DFT results

Within DFT (r2SCAN), AgCd2InS2Se2 (Fmm2) (on the lattice of NaCd2InSe2S2) is found to have a softest optical mode frequency at q = 0 (negative if unstable) of 41.50 1/cm.
Within Stillinger-Weber (force field), CdSSeTe2Zn3 (Cm) is found to have a softest optical mode frequency at q = 0 (negative if unstable) of 98.62 1/cm.
Within PET-OMat-S (machine-learned potential), PbRb2Sb2 (Ibam) (on the lattice of Cs2PbSb2) is found to have a softest optical mode frequency at q = 0 (negative if unstable) of 27.47 1/cm.
Be3SeTe3Zn (Pm) (-2% biaxial strain in the (100) plane) was studied in GFN1-xTB (tight binding), where its softest optical mode frequency at q = 0 (negative if unstable) equals 61.02 1/cm.
Al4Nb3TaV4 (Pmm2) (-0.5% biaxial strain in the (001) plane) was studied in DFT (PBEsol), where its softest optical mode frequency at q = 0 (negative if unstable) equals 84.08 1/cm.
K3AgCl4 (Cmmm) (on the lattice of K3NaCl4) was studied in DFT (r2SCAN), where its softest optical mode frequency at q = 0 (negative if unstable) equals 26.85 1/cm, its mean electronic dielectric constant ε∞ equals 2.585 and its directionally averaged long-wavelength refractive index equals 1.608.
Within r2SCAN+D3(BJ), Al2MgO4 spinel (Fd-3m) (-1.2% uniaxial strain along [111]) is found to have a softest optical mode frequency at q = 0 (negative if unstable) of 264.2 1/cm, a mean electronic dielectric constant ε∞ of 2.893, a directionally averaged long-wavelength refractive index of 1.701 and an optical anisotropy Δn (ne − no) of -0.006. When unstrained Al2MgO4 (Fd-3m) is measured, the electronic permittivity is 3 (from n squared). When unstrained Al2MgO4 (spinel, Fd-3m) is measured, the refractive index is 1.715 (single crystal, at 589 nm, pale pink gem).
Within PBEsol+D3(BJ), CH3Cl (Cmc21) is found to have a softest optical mode frequency at q = 0 (negative if unstable) of 83.31 1/cm.